| formula | space group | functional | Mn spin moment [μB] | experiment |
|---|---|---|---|---|
| MnAl2O4 spinel | Fd-3m | PBE | 3.87 | ordered moment 3.7 μB (spinel, for Mn, neutron diffraction) |
| chalcopyrite GeMnP2 | - | rev-vdW-DF2 | 3.33 | - |